Calculated properties

cubic Eu₂Tc₂O₇ (Fd3̄m) was studied in r²SCAN, where its small-sphere absorption in water over the 400–700 nm range equals 5.5 μm²/μm³ and its small-sphere absorption in water over the 700–1350 nm range equals 3.9 μm²/μm³.

cubic PdGa₂ (Fm3̄m) was studied in r²SCAN, where its small-sphere absorption in water over the 400–700 nm range equals 21 μm²/μm³ and its small-sphere absorption in water over the 700–1350 nm range equals 1.7 μm²/μm³.

Within r²SCAN, orthorhombic Sr₂MgIr₂Ga (Ibam) is found to have a small-sphere absorption in water over the 400–700 nm range of 17 μm²/μm³ and a small-sphere absorption in water over the 700–1350 nm range of 5.4 μm²/μm³.

rhombohedral La₂PTe (R3̄m) was studied in r²SCAN+rVV10, where its small-sphere absorption in water over the 400–700 nm range equals 7.5 μm²/μm³ and its small-sphere absorption in water over the 700–1350 nm range equals 17 μm²/μm³.

Within r²SCAN, orthorhombic HfNiP (Pnma) is found to have a small-sphere absorption in water over the 400–700 nm range of 13 μm²/μm³ and a small-sphere absorption in water over the 700–1350 nm range of 5.1 μm²/μm³.

monoclinic La₈NiSn₂ (C2/m) was studied in r²SCAN, where its small-sphere absorption in water over the 400–700 nm range equals 15 μm²/μm³ and its small-sphere absorption in water over the 700–1350 nm range equals 4.9 μm²/μm³.

Within r²SCAN, hexagonal BaSnGe (P6₃/mmc) is found to have a small-sphere absorption in water over the 400–700 nm range of 11 μm²/μm³ and a small-sphere absorption in water over the 700–1350 nm range of 3.3 μm²/μm³.

monoclinic Ca₃Ni₂As₄ (C2/m) was studied in r²SCAN, where its small-sphere absorption in water over the 400–700 nm range equals 15 μm²/μm³ and its small-sphere absorption in water over the 700–1350 nm range equals 4.6 μm²/μm³.

monoclinic Y₆BiSe₃S₂ (C2/m) was studied in r²SCAN, where its small-sphere absorption in water over the 400–700 nm range equals 30 μm²/μm³ and its small-sphere absorption in water over the 700–1350 nm range equals 11 μm²/μm³.

Sr2AgO2F2 (I4/mmm) was studied in r²SCAN, where its small-sphere absorption in water over the 400–700 nm range equals 6.0 μm²/μm³ and its small-sphere absorption in water over the 700–1350 nm range equals 38 μm²/μm³.

tetragonal Ba₆As₃O₂ (I4/mmm) was studied in r²SCAN+rVV10, where its small-sphere absorption in water over the 400–700 nm range equals 6.4 μm²/μm³ and its small-sphere absorption in water over the 700–1350 nm range equals 4.6 μm²/μm³.

Within r²SCAN, LaYbS3 (Cmcm) is found to have a small-sphere absorption in water over the 400–700 nm range of 3.1 μm²/μm³ and a small-sphere absorption in water over the 700–1350 nm range of 3.6 μm²/μm³.